At the r²SCAN+rVV10 level, Na2SrTa2O7 in I4/mmm shows a net magnetic moment of 0.00 μB/formula unit. At the r2SCAN level, Sn₂Ti₃O₁₀ in Cmm2 shows a total spin moment of 0.00 μB/formula unit. At the LDA (VWN) level, AuUP₂ in I4/mmm (remark: doubtful) shows a total magnetic moment per formula unit of 0.00 μB. According to r2SCAN, Sn₄C in P3̄m1 has a net magnetic moment of 0.00 μB per formula unit. According to PBEsol, Zr2SiN in P63/mmc has a magnetic moment of 0.00 μB per formula unit. At the GAM level, NiCoBa₂Sb₂ in P6̄m2 (remark: another spin order may be lower) shows a magnetic moment of 2.11 μB per formula unit. According to r2SCAN, V3CAs in Pnma has a total magnetic moment per formula unit of 0.00 μB. According to r2SCAN, MnAu2In in Pmmm has a total spin moment of 0.00 μB/formula unit. At the r²SCAN+rVV10 level, C₁₀H₂₂Cl₂CuN₂ in C2 shows a magnetic moment per formula unit of 0.00 μB. At the r2SCAN level, SnTiHf in P6₃/mmc shows a total spin moment of 0.00 μB/formula unit. At the PBE level, UZr2B6 in P6/mmm shows a total magnetic moment of 0.00 μB per formula unit. At the r2SCAN level, Chevrel-phase YMo6S8 in R-3 shows a magnetic moment per formula unit of 0.00 μB. According to r²SCAN+rVV10, LiReO4 in I-4 has a magnetic moment of 0.00 μB/formula unit. At the SCAN level, NaBiTc2O6 in R32 shows a total magnetic moment of 0.00 μB/formula unit. According to r2SCAN, SnInTe in R3̄m has a net moment per formula unit of 0.00 μB. According to r²SCAN+rVV10, calcium iridate in Cmcm (remark: the magnetic order is undecided) has a net moment per formula unit of 0.00 μB.